Computed values

CuHgInTe3 (C2221); HSE06+D3; magnetic moment 0.00 μB per formula unit
VCrPt14 (Imm2); r²SCAN (remark: another spin order may be lower); magnetic moment 3.80 μB per formula unit
Y3IrO6 (R-3); r2SCAN+rVV10; magnetic moment 0.00 μB per formula unit
PaIr2B2C (I4/mmm); r²SCAN; magnetic moment 0.7 μB per formula unit
RbMn3TaO9 (P-6c2); PBE+U (remark: another spin order may be lower); magnetic moment 9.00 μB per formula unit
Zr3V3C4 (P3m1); GGA-PBEsol (remark: another spin order may be lower); magnetic moment 2.03 μB per formula unit
VPtSi (Pnma); r²SCAN; magnetic moment 0.00 μB per formula unit
LiNdO2 (Pmmn); r²SCAN (remark: 4f moments left out); magnetic moment 0.00 μB per formula unit
Ag2FeBr4 (Cmmm); optB88-vdW (remark: another spin order may be lower); magnetic moment 4.00 μB per formula unit
Tl2MnGeTe4 (I-42m); GGA-PBE; magnetic moment 0.00 μB per formula unit
Zn8I2O15 (P-31m); r²SCAN; magnetic moment 0.00 μB per formula unit
NaFeTi3O8 (Cm); r2SCAN+U; magnetic moment 0.00 μB per formula unit
RbZn4TlSb4 (I4); r²SCAN; magnetic moment 0.00 μB per formula unit
CrCo3 (Pm-3m); GGA-PBEsol; magnetic moment 0.21 μB per formula unit
MgNb3Fe2Co2Al16 (P4/mmm); r²SCAN; magnetic moment 0.00 μB per formula unit
MgLa2VO6 (R-3); M06-SX; magnetic moment 1.0 μB per formula unit
LiCeOs2B8 (Amm2); r²SCAN; magnetic moment 0.00 μB per formula unit
Zn15PtO16 (Cm); r2SCANh; magnetic moment 0.00 μB per formula unit
Sr2Ni2Zn (P-3m1); r2SCAN+rVV10; magnetic moment 0.00 μB per formula unit
MnCoNi2B2 (Fmm2); rVV10 (remark: another spin order may be lower); magnetic moment 2.73 μB per formula unit
CrAg4 (P-1); BEEF-vdW; magnetic moment 0.00 μB per formula unit
CsReBr6 (C2/c); r2SCAN+rVV10; magnetic moment 2.0 μB per formula unit
CoNi2Cu2 (P-3m1); r²SCAN; magnetic moment 3.13 μB per formula unit
Ti2PdC (P63/mmc); r²SCAN; magnetic moment 0.00 μB per formula unit